Simulation summary

Compound; Symmetry; Theory; net magnetization [μB per atom]
tetragonal TaMnNi2; P4/mmm, No. 123; r²SCAN; 0.47